Simulation summary

Crystal  Case  Method  Distance between the outermost atomic planes [Å]  Shortest interatomic distance between a substituted site and the remainder of the film [Å]
TlHBr2  (100)-oriented film, ≈7-Å-thick layer with the outermost Br substituted by I, indices in the ordered crystal's lattice basis  DFT (PBEsol)  6.891  1.750